First-principles data

Calculations on the neutral Ir self-interstitial (Ir$_{\mathrm{i}}$) in cubic Cu$_3$Ir$_4$O$_{12}$ (space group Im-3) (38 atoms/cell) with r²SCAN yield a largest shift of a host atom of 0.446 Å.
With GGA-PBEsol, we obtain for a neutral O vacancy (Vac$_{\mathrm{O}}$) (site 1 of 4) in monoclinic MgO$_{10}$P$_2$V$_2$ (space group C2/m) (30 atoms/cell) a largest shift of a host atom of 0.424 Å.
Calculations on a neutral Ag interstitial in SrMg3Ag2 (space group P6/mmm) (36-atom cell) with r²SCAN yield a largest shift of a host atom of 0.486 Å.